r2SCAN run on CaNi2Ga2B in P4/mmm finished: interband ε2 (3 eV) = 14, interband ε2 (5 eV) = 8.7
r2SCAN run on Ca7SnN6 in Ibam finished: vibrational free energy (50 K) = 53 meV/atom, vibrational free energy (100 K) = 51 meV/atom, vibrational free energy (200 K) = 40 meV/atom, vibrational free energy (298 K) = 20 meV/atom, vibrational free energy (600 K) = -79 meV/atom, vibrational free energy (1000 K) = -268 meV/atom